DFT results

Calculations on SiC (space group R-3m, No. 166) with DFT (PBE) yield a cell volume V (hexagonal axes) of 133.8 Å³ and a number of formula units Z of 6. Calculations on Ca3Pd6In2 intermetallic (space group Im-3m, No. 229) with DFT (r2SCAN) yield a cell volume V (44 atoms) of 923.6 Å³ and a volume per atom of 20.99 Å³. With PBE+U, we obtain for Tl2MnSiO5 (space group P4/nmm, No. 129) a cell volume V of 262.6 Å³, a number of atoms in the cell of 18 and a volume per atom of 14.59 Å³. Calculations on In4Sb3P (space group P-43m) with DFT (PBEsol) yield a cell volume V (8 atoms) of 257.4 Å³.